| Crystal | Symmetry | Theory | Unit cell volume [Å³] | Number of formula units Z |
|---|---|---|---|---|
| monoclinic Ge2 Nb1 Se2 Ta3 | C2, monoclinic | PET-MAD-S 1.6 (machine-learned potential) | 280.0 | 2 |